We ran r2SCAN+rVV10 on C16H16HgN2O8S2 in P-1 and found that its electron density of states mass is 4.3 m_e, its effective density of conduction states at 300 K is 2.2e+20 per cm³, its distance to the next conduction band is 0.09 eV, its hole mass is 30 m_e, its hole density of states mass is 12 m_e and its effective density of valence states at 300 K is 9.8e+20 per cm³.
When Cs2Rb4Zn2O5 (cesium rubidium zinc oxide) in C2/m is calculated with r2SCAN shifted to the HSE06 gap, the refractive index at long wavelengths is 1.78, the electronic permittivity is 3.16, the refractive index at 589 nm is 1.83, the birefringence at long wavelengths is 0.063, the birefringence at 589 nm is 0.089 and the Abbe number is 17.
We ran r2SCAN on PbSeO3 in P21/m and found that its elastic constant (C11) is 78.9 GPa, its elastic constant (C12) is 30.4 GPa, its elastic constant (C13) is 29.9 GPa, its elastic constant (C22) is 88.3 GPa, its elastic constant (C23) is 21.7 GPa and its elastic constant (C33) is 83.5 GPa.
When I-42d AgAlSe2(101)/Ia-3d Gd3Ga5O12(110) is calculated with r2SCAN+rVV10 with HSE06 band edges (remark: 4f levels left out), the valence offset (film less substrate) is 2.55 eV and the conduction offset (film less substrate) is -0.34 eV.